First-principles data

r2SCAN predicts that SrBiTiNbO6 [F-43m, #216] has a unit cell volume of 508.4 Å³ and a number of formula units Z of 4.
r2SCAN+rVV10 predicts that Tl2HgSe4 [Pmn2_1, #31] has a cell volume V of 408.2 Å³ and a number of atoms in the cell of 14.
r2SCAN predicts that LaPd9Cu3 [C2/m, #12] has a unit cell volume of 405.1 Å³, a number of formula units Z of 2 and a volume per atom of 15.58 Å³.
LDA gives LaCN2Cl [P21/m] a conventional cell volume of 152.2 Å³ and a number of atoms in the cell of 10.